| crystal | space group | case | functional | result |
|---|---|---|---|---|
| monoclinic Cu₃Se₂O₆F₂ | C2/m, #12 | - | r2SCAN+U+rVV10 | mean net atomic charge of Cu from Bader analysis 1.31 e; mean net atomic charge of Se from Bader analysis 2.08 e; mean net atomic charge of O from Bader analysis -1.10 e; mean net atomic charge of F from Bader analysis -0.76 e |
| normal spinel Mg2TiO4 | Fd-3m | at 300 K | r2SCAN | frequency ω at which the normalized cumulative κL reaches 50% 111 1/cm; frequency ω at which the normalized cumulative κL reaches 90% 272 1/cm |